Pt2TiGa (space group Pmmn) by r²SCAN -> Ga 4p PDOS per atom integrated over occupied states 2.5, occupied Ga 4p band center relative to the Fermi level -4.28 eV
TiMg₂Y₃S₈ (space group R-3m) by r²SCAN -> Y 4d PDOS per atom integrated over occupied states 1.7, Ti 3d PDOS per atom integrated over occupied states 2.5, band center ε_3d − E_VBM of occupied Ti states -2.38 eV, S 3p PDOS per atom integrated over occupied states 5.0, band center ε_3p − E_VBM of occupied S states -3.13 eV
AuCrGeSe3 (space group Cmcm) by r²SCAN -> Au 5d PDOS per atom integrated over occupied states 9.5, band center ε_5d − E_VBM of occupied Au states -4.26 eV, Cr 3d PDOS per atom integrated over occupied states 4.7, band center ε_3d − E_VBM of occupied Cr states -2.57 eV, Ge 4s PDOS per atom integrated over occupied states 1.8, band center ε_4s − E_VBM of occupied Ge states -7.42 eV
Er7C2NI12 (space group P-1) by r²SCAN+rVV10 -> I 5p PDOS per atom integrated over occupied states 5.3, band center ε_5p − E_VBM of occupied I states -2.67 eV
Ga₂ZnRh₄Fe (space group P4/mmm) by r²SCAN -> Ga 4s PDOS per atom integrated over occupied states 1.2, occupied Ga 4s band center relative to the Fermi level -7.59 eV, Ga 4p PDOS per atom integrated over occupied states 2.3, occupied Ga 4p band center relative to the Fermi level -4.15 eV
Hg₃Fr₂Ge₂S₈ (space group P-1) by r²SCAN+rVV10 -> Hg 5d PDOS per atom integrated over occupied states 9.9, band center ε_5d − E_VBM of occupied Hg states -6.21 eV, Ge 4s PDOS per atom integrated over occupied states 1.2, band center ε_4s − E_VBM of occupied Ge states -9.85 eV, Ge 4p PDOS per atom integrated over occupied states 2.2, S 3p PDOS per atom integrated over occupied states 4.8
AmNaS₂ (space group R-3m) by r²SCAN -> Am 6d PDOS per atom integrated over occupied states 2.0, Am 5f PDOS per atom integrated over occupied states 6.4, occupied Am 5f band center relative to the Fermi level -0.87 eV, S 3p PDOS per atom integrated over occupied states 4.7, occupied S 3p band center relative to the Fermi level -2.61 eV
Zn₃TiHf (space group Cmcm) by r²SCAN -> Hf 5d PDOS per atom integrated over occupied states 3.7, occupied Hf 5d band center relative to the Fermi level -2.03 eV, Ti 3d PDOS per atom integrated over occupied states 3.1, occupied Ti 3d band center relative to the Fermi level -1.18 eV, Zn 3d PDOS per atom integrated over occupied states 9.9, occupied Zn 3d band center relative to the Fermi level -7.29 eV